First-principles data

r2SCAN+U gives SnMoF6 (R-3) a volume of the unit cell (hexagonal axes, Z = 3) of 392.9 Å³.
GGA-PBEsol gives TiMo₂Nb₃C₃ (R3) a volume of the unit cell (hexagonal axes, Z = 3) of 352.5 Å³.
GGA-PBEsol gives WIrO₄ (P2₁/c) a unit cell volume (Z = 2) of 133.0 Å³.
r2SCAN+D4 gives Cs₂LaAgI₆ (P3̄m1) a conventional cell volume of 449.3 Å³ and a number of atoms in the cell of 10.
r2SCAN+rVV10 predicts that Mg₃GeTe₄ (I4̄2m) has a unit cell volume (Z = 2) of 550.4 Å³.
r²SCAN predicts that CaRhTeO6 (P312) has a unit-cell volume of 116.6 Å³ and a number of formula units Z of 1.
r²SCAN gives Ca₇Ag₂₄CuF₄₈ (Cmm2) a unit cell volume (Z = 2) of 2520 Å³.
r2SCAN+D3(BJ) gives In₂Ga₄Se₃S₃ (Cm) a cell volume (24 atoms) of 590.2 Å³.
BEEF-vdW gives CoIn2 (P4/mmm) a volume of the conventional unit cell (Z = 1) of 60.72 Å³ and a volume per atom of 20.24 Å³.
PET-MAD-S 1.6 (machine-learned potential) predicts that Ru₂N (R3̄m) has a unit-cell volume (hexagonal axes) of 97.89 Å³ and a number of formula units Z of 3.
GGA-PBEsol predicts that Pb₅SiC₂ (P3m1) has a unit cell volume of 181.0 Å³ and a number of formula units Z of 1.
PBEsol+U gives BaSnV₂O₈ (P3̄m1) a unit-cell volume of 194.9 Å³, a number of atoms in the cell of 12 and a volume per atom of 16.24 Å³.
r²SCAN predicts that Zr₆AsCl₁₅ (Im3̄m) has a conventional cell volume (Z = 2) of 1084 Å³ and a volume per atom of 24.63 Å³.
LDA predicts that ZrSSe (P3̄m1) has a unit cell volume (6 atoms) of 133.8 Å³ and a volume per atom of 22.30 Å³.
RPBE gives D022 HfAl₃ (I4/mmm) a unit cell volume (Z = 2) of 141.9 Å³.
HSE06+D3 predicts that Bi2Te3 (R-3m) has a unit cell volume (hexagonal axes, Z = 3) of 486.0 Å³ and a volume per atom of 32.40 Å³.